Within HSE06, CuMnNaSe₃ (space group P2₁/m) is found to have a calculated energy band gap of 0.00 eV.
Within r2SCAN, YMoMnSi2 (space group I-4m2) is found to have a volume scaling exponent of the magnetic moment of 1.09 and a bulk modulus (K) of 127 GPa.